First-principles data

We ran SevenNet-l3i5 (machine-learned potential) on KRbNaHoF$_6$ (P4$_2$/mmc, No. 131) and found that its unit-cell volume is 360.5 Å³ and its number of formula units Z is 2.
We ran GFN1-xTB (tight binding) on B$_4$P$_3$As (R3m, No. 160) and found that its volume of the conventional unit cell (hexagonal axes) is 293.7 Å³ and its number of formula units Z is 3.
We ran r2SCAN meta-GGA on InAl$_3$As$_4$ (Amm2, No. 38) and found that its unit cell volume is 386.7 Å³ and its number of formula units Z is 2.
When Lu$_2$NiP$_2$ (P-4m2, No. 115) is calculated with r2SCAN meta-GGA, the unit-cell volume (Z = 1) is 90.70 Å³ and the volume per atom is 18.14 Å³.